Computed values

formula  symmetry  method  phonon-corrected volume V at 300 K from the r2SCAN meta-GGA [Å³ per atom]
Sm3Mg4Ga4  Immm  r²SCAN, at 300 K with vibrations  22.76
CaAs2O6  P-31m  r²SCAN, at 300 K with vibrations  11.62